DFT results

## CrCs3S3 (Cmce)
r2SCAN+rVV10 results
width of the fully spin-polarized energy window below the VBM: 1.31 eV
opposite-spin CBM relative to the overall CBM: 0.79 eV

## VBa2O4 (P21/c)
r2SCAN+U results
width of the fully spin-polarized energy window below the VBM: 2.99 eV
opposite-spin CBM relative to the overall CBM: 0.59 eV

## PaLiRbBr6 (P-31c)
r2SCAN+rVV10 results
width of the fully spin-polarized energy window below the VBM: 2.44 eV
opposite-spin CBM relative to the overall CBM: 0.41 eV

## Sc2NiB4O10 (P21/c)
r2SCAN+U results
width of the fully spin-polarized energy window below the VBM: 0.64 eV
opposite-spin CBM relative to the overall CBM: 0.26 eV

## NpIn2LiBr6 (P21/c)
r2SCAN+U results
width of the fully spin-polarized energy window below the VBM: 0.38 eV
opposite-spin CBM relative to the overall CBM: 0.46 eV

## CeLiCs2At6 (Fm-3m)
r2SCAN+rVV10 results
width of the fully spin-polarized energy window below the VBM: 0.86 eV
opposite-spin CBM relative to the overall CBM: 0.90 eV

## AlCr5Se8 (F-43m)
r2SCAN meta-GGA results
width of the fully spin-polarized energy window below the VBM: 1.03 eV
opposite-spin CBM relative to the overall CBM: 0.11 eV

## PuKGeSe4 (P21)
r2SCAN+rVV10 results
width of the fully spin-polarized energy window below the VBM: 0.66 eV
opposite-spin CBM relative to the overall CBM: 0.69 eV

## FrAm(SO4)2 (P-1)
r2SCAN meta-GGA results
width of the fully spin-polarized energy window below the VBM: 1.79 eV
opposite-spin CBM relative to the overall CBM: 2.56 eV

## C20H26MnN4O12S2 (P-1)
r2SCAN+rVV10 results
width of the fully spin-polarized energy window below the VBM: 1.96 eV
opposite-spin CBM relative to the overall CBM: 0.00 eV

## NpIn3F7 (Cm)
r2SCAN+U results
width of the fully spin-polarized energy window below the VBM: 0.08 eV
opposite-spin CBM relative to the overall CBM: 0.37 eV

## ordered In0.5Al0.5CrO3 (R3)
r2SCAN+U results
width of the fully spin-polarized energy window below the VBM: 1.22 eV
opposite-spin CBM relative to the overall CBM: 0.72 eV

## MnGdTeO6 (C2/c)
r2SCAN+U results
width of the fully spin-polarized energy window below the VBM: 1.62 eV
opposite-spin CBM relative to the overall CBM: 1.10 eV

## Rb2Mn(SeO4)2·6H2O (P21/c)
r2SCAN+U results
width of the fully spin-polarized energy window below the VBM: 1.86 eV
opposite-spin CBM relative to the overall CBM: 0.06 eV

## URa4S6 (R-3c)
r2SCAN+rVV10 results
width of the fully spin-polarized energy window below the VBM: 1.53 eV
opposite-spin CBM relative to the overall CBM: 0.69 eV

## FeCo5O12 (C2/m)
r2SCAN+U+rVV10 results
width of the fully spin-polarized energy window below the VBM: 0.11 eV
opposite-spin CBM relative to the overall CBM: 0.34 eV

## CeKRb2Br6 (P21/c)
r2SCAN+U results
width of the fully spin-polarized energy window below the VBM: 1.55 eV
opposite-spin CBM relative to the overall CBM: 0.86 eV

## Mo2EuLiO8 (P2/c)
r2SCAN meta-GGA results
width of the fully spin-polarized energy window below the VBM: 0.38 eV
opposite-spin CBM relative to the overall CBM: 2.54 eV

## C6H20CuMnO16 (P-1)
r2SCAN+U+rVV10 results
width of the fully spin-polarized energy window below the VBM: 0.38 eV
opposite-spin CBM relative to the overall CBM: 2.54 eV

## MnCu2YSr2O7 (Ima2)
r2SCAN+U results
width of the fully spin-polarized energy window below the VBM: 0.19 eV
opposite-spin CBM relative to the overall CBM: 0.06 eV

## Nb6MnK2Cl18 (R-3)
r2SCAN+U results
width of the fully spin-polarized energy window below the VBM: 0.00 eV
opposite-spin CBM relative to the overall CBM: 0.00 eV

## Sn2CrKCl8 (P-1)
r2SCAN+U+rVV10 results
width of the fully spin-polarized energy window below the VBM: 0.00 eV
opposite-spin CBM relative to the overall CBM: 1.09 eV

## Ba2FeOsO6 (R-3m)
r2SCAN+U results
width of the fully spin-polarized energy window below the VBM: 1.15 eV
opposite-spin CBM relative to the overall CBM: 0.43 eV

## C24H22Cl2CoN6O2 (P-1)
r2SCAN+rVV10 results
width of the fully spin-polarized energy window below the VBM: 0.32 eV
opposite-spin CBM relative to the overall CBM: 0.53 eV